Computed values

ScUS₄ [No. 12] was studied in HSE06, where its calculated layer band gap equals 2.21 eV.